At the DFT (r2SCAN) level, Lu₂MoO₆ (C2/c, no. 15) shows a shear modulus μ of 57.6 GPa, an elastic modulus (E) of 152 GPa, a Poisson's ratio (μ) of 0.32, a density of 8.21 g/cm3, a B of 136 GPa and a universal anisotropy factor A_U of 0.71.
At the r2SCAN+rVV10 level, LiSnAs (P6₃mc, no. 186) shows a shear modulus μ of 15 GPa and an elastic modulus (E) of 39 GPa.
At the DFT (r2SCAN) level, Mg₇Ga (Pmmn, no. 59) shows a shear modulus μ of 15 GPa and an elastic modulus (E) of 40 GPa.
At the DFT (r2SCAN) level, Cr₂Pt₈P (P4/mmm, no. 123) shows a shear modulus μ of 80.9 GPa, an elastic modulus (E) of 218 GPa, a Poisson's ratio (μ) of 0.35, a density of 17.1 g/cm3, a B of 234 GPa and a universal anisotropy factor A_U of 0.33.
At the r2SCAN+rVV10 level, Y6Sb2TeSe3 (C2/m) shows a shear modulus μ of 43.2 GPa, an elastic modulus (E) of 109 GPa, a Poisson's ratio (μ) of 0.26, a density of 5.98 g/cm3, a B of 75.0 GPa and a universal anisotropy factor A_U of 1.6.
According to DFT (r2SCAN), LaCu₂Al₁₀ (Fmmm, no. 69) has a shear modulus μ of 43.3 GPa, an elastic modulus (E) of 112 GPa, a Poisson's ratio (μ) of 0.29, a density of 4.09 g/cm3, a B of 86.6 GPa and a universal anisotropy factor A_U of 0.63.
According to DFT (r2SCAN), Hf2Ti2N3 (C2/m) has a shear modulus μ of 138 GPa and an elastic modulus (E) of 345 GPa.
At the r2SCAN+rVV10 level, PdTi₂S₆ (P1̄, no. 2) shows a shear modulus μ of 24.9 GPa, an elastic modulus (E) of 61.4 GPa, a Poisson's ratio (μ) of 0.24, a density of 3.77 g/cm3, a B of 26.8 GPa and a universal anisotropy factor A_U of 4.4.
According to DFT (r2SCAN), Ir2Ga (P2/m) has a shear modulus μ of 125 GPa, an elastic modulus (E) of 326 GPa, a Poisson's ratio (μ) of 0.31, a density of 17.9 g/cm3, a B of 284 GPa and a universal anisotropy factor A_U of 0.24.
At the DFT (r2SCAN) level, Rh₂CdSi (P4/mmm, no. 123) shows a shear modulus μ of 76 GPa and an elastic modulus (E) of 200 GPa.
At the DFT (r2SCAN) level, TaNb3N (P2/m) shows a shear modulus μ of 95.9 GPa, an elastic modulus (E) of 252 GPa, a Poisson's ratio (μ) of 0.31, a density of 10.1 g/cm3, a B of 221 GPa and a universal anisotropy factor A_U of 0.21.
According to DFT (r2SCAN), ZnGa₂TeS₃ (P1, no. 1) has a shear modulus μ of 28.0 GPa, an elastic modulus (E) of 70.1 GPa, a Poisson's ratio (μ) of 0.25, a density of 4.34 g/cm3, a B of 46.8 GPa and a universal anisotropy factor A_U of 1.2.